Simulation summary

We ran r2SCAN+rVV10 on Im-3m Li(100) on P213 PtAl(100) and found that its ideal work of separation is 2.11 J/m^2, its minimum distance across the interface d_min is 2.52 Å and its contact potential is -1.50 eV.
When Sr₃SiO(100) on a SrV₂O₆(001) substrate is calculated with r2SCAN+rVV10, the ideal work of separation is 1.06 J/m^2 and the minimum distance across the interface d_min is 2.39 Å.
When CdSnP₂(101) on an AgGaSe₂(101) substrate is calculated with r2SCAN+rVV10, the work of separation W_sep is 0.91 J/m^2 and the closest atomic contact across the interface is 2.45 Å.
When Zr(0001) on a Hf(0001) substrate is calculated with r2SCAN+rVV10, the ideal work of separation is 4.14 J/m^2, the minimum distance across the interface d_min is 3.14 Å and the contact potential is -0.204 eV.
When the V₂C(111)–Na(110) interface is calculated with r2SCAN+rVV10, the ideal work of separation is 1.30 J/m^2, the work of adhesion (lesser of the work of separation and twice the metal surface energy) is 0.53 J/m^2, the wetting angle θ is 0 ° and the equilibrium interface separation deq is 1.60 Å.
We ran r2SCAN+rVV10 on ThNiSn(110) on a hexagonal CdS(11-20) substrate and found that its ideal work of separation is 1.60 J/m^2, its minimum distance across the interface d_min is 2.29 Å and its interfacial dipole shift is -1.02 eV.
We ran r2SCAN+rVV10 on Ti₃Ge(100) on a Ni₃Sn₄(100) substrate and found that its ideal work of separation is 3.32 J/m^2, its minimum distance across the interface d_min is 2.22 Å and its contact potential is -0.939 eV.
When P63/mmc InSe(0001) on P-3m1 SrZn2P2(0001) is calculated with r2SCAN+rVV10, the ideal work of separation is 0.47 J/m^2, the minimum distance across the interface d_min is 2.72 Å and the interfacial dipole shift is -0.57 eV.
When Ag(100) on a ScN(100) substrate is calculated with r2SCAN+rVV10 (remark: this method failed a lab check: work of separation), the ideal work of separation is 1.01 J/m^2.
When Sn₂S₃(001) on a GeSb₂Te₄(0001) substrate is calculated with r2SCAN+rVV10, the ideal work of separation is 0.25 J/m^2, the minimum distance across the interface d_min is 3.55 Å and the interfacial dipole shift is 0.20 eV.
When RbN₃(112) on an InP(100) substrate is calculated with r2SCAN+rVV10, the ideal work of separation is 0.533 J/m^2, the minimum distance across the interface d_min is 2.42 Å and the interfacial dipole shift is -2.00 eV.
We ran r2SCAN+rVV10 on I4/mcm AgAuF4(112) on R-3m KErTe2(0001) and found that its ideal work of separation is 0.63 J/m^2, its minimum distance across the interface d_min is 2.50 Å and its interfacial dipole shift is 4.53 eV.
When Ag(111) on W2C(101) (ζ-Fe2N structure) is calculated with r2SCAN+rVV10, the ideal work of separation is 2.58 J/m^2, the work of adhesion (lesser of the work of separation and twice the metal surface energy) is 2.48 J/m^2, the wetting angle θ is 0 ° and the equilibrium interface separation deq is 2.07 Å.
We ran r2SCAN+rVV10 on Rb₂TeCl₆(110) on a Ge(110) substrate, fit 2 and found that its ideal work of separation is 0.777 J/m^2, its minimum distance across the interface d_min is 2.23 Å and its interfacial dipole shift is 0.113 eV.
When monoclinic Ga₂O₃(100) on a Ba₂SnO₄(001) substrate is calculated with r2SCAN+rVV10, the ideal work of separation is 0.82 J/m^2, the minimum distance across the interface d_min is 1.97 Å and the interfacial dipole shift is 2.48 eV.
When Pnma Ca2Si(001) on Pca21 HfO2(110) is calculated with r2SCAN+rVV10, the ideal work of separation is 1.93 J/m^2, the minimum distance across the interface d_min is 2.16 Å and the interfacial dipole shift is 0.762 eV.
We ran r2SCAN+rVV10 on YGe(111) on a ZnCl₂(100) substrate (remark: this method failed a lab check: work of separation) and found that its ideal work of separation is 1.14 J/m^2.
We ran r2SCAN+rVV10 on YCuS₂(100) on a monoclinic Ga₂O₃(100) substrate and found that its ideal work of separation is 0.420 J/m^2, its minimum distance across the interface d_min is 2.36 Å and its interfacial dipole shift is 0.830 eV.
When R-3 Ba2BiSbO6(10-14) on P63/mmc WSe2(0001), fit 2 is calculated with r2SCAN+rVV10, the ideal work of separation is 0.346 J/m^2, the minimum distance across the interface d_min is 2.91 Å and the interfacial dipole shift is -0.0567 eV.
We ran r2SCAN+rVV10 on Ni₃Si(100) on a PtS(101) substrate (remark: this method failed a lab check: work of separation) and found that its ideal work of separation is 3.12 J/m^2.
We ran r2SCAN+rVV10 on CaAgP(10-10) on a CaZn₂As₂(0001) substrate and found that its ideal work of separation is 1.45 J/m^2, its minimum distance across the interface d_min is 2.34 Å and its interfacial dipole shift is -0.246 eV.
When trigonal Si₃N₄(10-10) on a GdTaO₄(001) substrate is calculated with r2SCAN+rVV10, the ideal work of separation is 2.63 J/m^2, the minimum distance across the interface d_min is 1.60 Å and the interfacial dipole shift is 1.63 eV.
When P6422 TaSi2(10-11) on Fm-3m LaMg3(111) is calculated with r2SCAN+rVV10, the ideal work of separation is 2.80 J/m^2, the minimum distance across the interface d_min is 2.60 Å and the contact potential is 2.09 eV.
When Ti(0001) on a B₆P(0001) substrate is calculated with r2SCAN+rVV10 (remark: this method failed a lab check: work of separation), the ideal work of separation is 5.51 J/m^2.